Simulation summary

At the Boltzmann equation in r²SCAN+rVV10 level, CuIn2AsS2 in I-4m2 (remark: without scattering by electrons) shows a max-to-min anisotropy ratio of the phonon thermal conductivity at room temperature from r²SCAN BTE calculations of 1.59, a lattice thermal conductivity along the least conductive direction at room temperature (BTE, r2SCAN) of 4.61 W/m·K and an average κL at room temperature (BTE, r2SCAN) of 6.43 W/m·K.